Calculated properties

VSe2 (P-3m1); vdW-DF-cx; total magnetic moment 0.40 μB per formula unit
PrZrIr (#62); r2SCAN (remark: 4f moments left out); net moment per formula unit 0.00 μB
potassium ditungstate (K₂W₂O₇) (#64); r2SCAN; net moment 0.00 μB/formula unit
CsLiPtSe3 (P21/m); vdW-DF-cx; net magnetic moment 0.00 μB per formula unit